Calculated properties

According to r2SCAN+rVV10, Eu<sub>2</sub>KCsSb<sub>2</sub> [#99] has a mean electron effective mass of 0.76 m_e.
According to r2SCAN+rVV10, amorphous C57H25Si18 at 2.700 g/cm³ (remark: a learned potential made the glass; the glass is under strong stress) has a harmonic heat capacity (500 K) of 1.23 J/(g K) and a harmonic heat capacity (600 K) of 1.38 J/(g K).
According to DFT (r2SCAN), a Zn<sub>2</sub>SrBaO<sub>2</sub>Se<sub>2</sub>(10-10) slab [#156] (terminated by half a plane of Zn<sub>2</sub>O<sub>2</sub> over BaSe, from the bulk band edges) has a surface electron affinity of 2.30 eV.
According to r2SCAN+rVV10, amorphous Ti62Hf24Lu14 oxide (remark: a learned potential made the glass; this method failed its lab check; its conductivities tend to be low) has a Allen-Feldman thermal conductivity (600 K) of 1.16 W/(m K).
At the DFT (r2SCAN) level, Zn<sub>2</sub>AuLa [#63] shows a field gradient Vzz (La) of 7.82 ×10²¹ V/m², a field gradient's asymmetry (La) of 0.44, a quadrupole coupling size (La) of 39.0 MHz, a highest NQR line (La) of 8.18 MHz, a field gradient Vzz (Zn) of -2.73 ×10²¹ V/m² and a field gradient's asymmetry (Zn) of 0.36.
According to r2SCAN+U, Na4CrOsW2O12 [P-1] has a magnetisation with spins free to turn of 0.00 T and a net moment per magnetic atom with spins free to turn of 0.00 μB.
At the DFT (r2SCAN) level, LaO<sub>2</sub> [#2] shows a magnetisation of 0.079 T.
According to r2SCAN+U+rVV10, CoAgKBr<sub>5</sub> [#15] has a volume of 30.1 Å³/atom.